First-principles data

Calculations on a missing O atom in monoclinic Li₃NbO₄ (space group P2/c) (Wyckoff position 4g (0.26, 0.14, 0.02), chemical potential limit giving the lowest defect formation energy) with r2SCAN with HSE06 band edges yield an energy of formation for net charge +1 with the electron chemical potential at the VBM of -1.89 eV.
With DFT (r2SCAN), we obtain for tetragonal Hf₂ZrAl₂ (space group P4/mbm) a ⟨ε2^inter⟩ (800–2500 nm) of 24.
Calculations on triclinic Pd₆AuH₃ (space group P1) with DFT (r2SCAN) yield a n(Pd 4d) per atom summed over filled states of 9.3, an occupied Pd 4d band center relative to the Fermi level of -2.34 eV, a n(Au 5d) per atom summed over filled states of 9.7, an occupied Au 5d band center relative to the Fermi level of -3.76 eV, a n(H 1s) per atom summed over filled states of 1.0 and an occupied H 1s band center relative to the Fermi level of -7.35 eV.
With r2SCAN+rVV10, we obtain for amorphous Ge₄₄Si₁₃S₃₀Te₁₃ (remark: a learned potential made the glass; this method failed its lab check; its conductivities tend to be low) an Allen–Feldman κ at 600 K of 0.226 W/m·K.